Computed values

compound  space group  measured  functional  remark  result
CoNi₃PbGe  P3m1  -  DFT-PBEsol  -  DOS within ~0.2 eV of EF 0.841 states/eV per atom; spin polarization near EF -3.10 %; maximum atom-resolved spin moment 0.235 μB
Pd9NiIn2  P4/mmm  -  DFT-PBEsol  -  cell length a 3.926 Å; cell length c 11.63 Å; calculated density 11.54 g/cm^3; avg. NN distance rNN 2.722 Å
Mg₄Ir₃Cu  I4/mmm  -  DFT-r2SCAN  -  real dielectric function ε1(633 nm) -11; ε″(633 nm) 15
CsTlHg2Se4  I222  -  r2SCAN+rVV10  -  ratio of bulk to shear moduli (K/G) 2.06; speed of sound (longitudinal) 2.15 km s⁻¹; vt 1.17 km s⁻¹; mean sound velocity vm 1.30 km s⁻¹; Debye temperature TD 120 K; κph,min 0.24 W/(m·K)
NpSb2  P4/nmm  -  DFT-PBEsol  not the ground state  lowest zone-center optical phonon frequency (negative if imaginary) 52.55 cm^-1
Ca₂IrSi₂  P4/mbm  -  DFT-r2SCAN  -  N(EF) 0.31 per eV per atom
Mg₃InSn  P2₁/m  -  DFT-r2SCAN  -  DOS at EF with SOC 0.37 per eV per atom
B1 lead sulfide  -  band gap 0.41 eV (direct)  HSE06+D3  -  calculated VBM–CBM gap 0.6 eV